Calculated properties

Y<sub>2</sub>Ru<sub>5</sub>B<sub>4</sub> in Fmmm by r²SCAN => CIELAB lightness L* 72, a* (CIELAB colour) 1, CIELAB b* (+ yellow, − blue) 0.00, metric chroma C*<sub>ab</sub> 1
NbCoB<sub>2</sub> in Pnma by r²SCAN => CIELAB lightness L* 77, a* (CIELAB colour) -1, CIELAB b* (+ yellow, − blue) 4, metric chroma C*<sub>ab</sub> 4
Zr<sub>9</sub>S<sub>2</sub> in I4<sub>1</sub>/amd by r²SCAN => CIELAB lightness L* 80, a* (CIELAB colour) 0.00, CIELAB b* (+ yellow, − blue) 3, metric chroma C*<sub>ab</sub> 3
TaMoC in P3m1 by r²SCAN => CIELAB lightness L* 77, a* (CIELAB colour) 3, CIELAB b* (+ yellow, − blue) 2, metric chroma C*<sub>ab</sub> 4
IrPdSb4 in P21/c by r²SCAN => CIELAB lightness L* 80, a* (CIELAB colour) -1, CIELAB b* (+ yellow, − blue) 2, metric chroma C*<sub>ab</sub> 3
VNi4Pt in F-43m by r²SCAN => CIELAB lightness L* 87, a* (CIELAB colour) -1, CIELAB b* (+ yellow, − blue) 3, metric chroma C*<sub>ab</sub> 3
CaMg<sub>2</sub>Al<sub>2</sub> in I4/mmm by r²SCAN => CIELAB lightness L* 80, a* (CIELAB colour) 9, CIELAB b* (+ yellow, − blue) -1, metric chroma C*<sub>ab</sub> 9
YAl8 in I4/mmm by r²SCAN => CIELAB lightness L* 91, a* (CIELAB colour) 0.00, CIELAB b* (+ yellow, − blue) -1, metric chroma C*<sub>ab</sub> 1
ScPd<sub>6</sub>Ga<sub>2</sub> in C2/m by r²SCAN => CIELAB lightness L* 76, a* (CIELAB colour) 4, CIELAB b* (+ yellow, − blue) 1, metric chroma C*<sub>ab</sub> 4
FeCrN2 in I-42d by r²SCAN => CIELAB lightness L* 70, a* (CIELAB colour) -1, CIELAB b* (+ yellow, − blue) 1, metric chroma C*<sub>ab</sub> 1
Fe<sub>2</sub>NiCuN in P4/mmm by r²SCAN => CIELAB lightness L* 73, a* (CIELAB colour) -2, CIELAB b* (+ yellow, − blue) 4, metric chroma C*<sub>ab</sub> 5
La<sub>3</sub>Pd<sub>2</sub>Ag<sub>9</sub> in Immm by r²SCAN => CIELAB lightness L* 76, a* (CIELAB colour) 4, CIELAB b* (+ yellow, − blue) 4, metric chroma C*<sub>ab</sub> 6
Sc<sub>2</sub>RhIr in Fm-3m by r²SCAN => CIELAB lightness L* 76, a* (CIELAB colour) 8, CIELAB b* (+ yellow, − blue) 23, metric chroma C*<sub>ab</sub> 24
CaPdAu<sub>2</sub> in P4/mmm by r²SCAN => CIELAB lightness L* 78, a* (CIELAB colour) 7, CIELAB b* (+ yellow, − blue) 10, metric chroma C*<sub>ab</sub> 13
Mg<sub>2</sub>IrGa<sub>3</sub> in P6<sub>3</sub>/mmc by r²SCAN => CIELAB lightness L* 76, a* (CIELAB colour) 0.00, CIELAB b* (+ yellow, − blue) 0.00, metric chroma C*<sub>ab</sub> 0.00
Mg12PtIn3 in P4/mmm by r²SCAN => CIELAB lightness L* 92, a* (CIELAB colour) 2, CIELAB b* (+ yellow, − blue) 2, metric chroma C*<sub>ab</sub> 3
BaMgRhSi in P4/nmm by r²SCAN => CIELAB lightness L* 72, a* (CIELAB colour) 4, CIELAB b* (+ yellow, − blue) 5, metric chroma C*<sub>ab</sub> 6
SrCa<sub>2</sub>Al<sub>2</sub>Ge<sub>2</sub> in Immm by r²SCAN => CIELAB lightness L* 71, a* (CIELAB colour) 0.00, CIELAB b* (+ yellow, − blue) -1, metric chroma C*<sub>ab</sub> 1
CuAg<sub>5</sub> in P4/mmm by r²SCAN => CIELAB lightness L* 95, a* (CIELAB colour) 0.00, CIELAB b* (+ yellow, − blue) 14, metric chroma C*<sub>ab</sub> 14
CaRh2Ga2B in P4/mmm by r²SCAN => CIELAB lightness L* 69, a* (CIELAB colour) 3, CIELAB b* (+ yellow, − blue) -3, metric chroma C*<sub>ab</sub> 4
La<sub>2</sub>IrPtIn<sub>4</sub> in Amm2 by r²SCAN => CIELAB lightness L* 78, a* (CIELAB colour) 2, CIELAB b* (+ yellow, − blue) 1, metric chroma C*<sub>ab</sub> 2
MgSnTe<sub>2</sub> in R-3m by r2SCAN+rVV10 => CIELAB lightness L* 77, a* (CIELAB colour) 0.00, CIELAB b* (+ yellow, − blue) 3, metric chroma C*<sub>ab</sub> 3
La<sub>2</sub>Pd<sub>4</sub>PtGe<sub>3</sub> in P-4m2 by r²SCAN => CIELAB lightness L* 78, a* (CIELAB colour) -2, CIELAB b* (+ yellow, − blue) 8, metric chroma C*<sub>ab</sub> 8
NbRh<sub>6</sub>In<sub>5</sub> in Cmmm by r²SCAN => CIELAB lightness L* 79, a* (CIELAB colour) -1, CIELAB b* (+ yellow, − blue) 1, metric chroma C*<sub>ab</sub> 2